{"formula": "Ti2RuNiAs2", "sg": "I-42d", "xc": "GGA-PBEsol", "electron effective mass [m_0]": 1.05}